DFT results

Task: estimate the PBEsol+SOC result for the hafnium vanadium selenide HfV$_4$Se$_{10}$ in P-3m1 (remark: another spin order may be lower).
Answer: magnetic moment per formula unit 4.01 μB

Q: What does r2SCANh give for calcite-type InBO$_3$?
A: The magnetic moment per formula unit is 0.00 μB.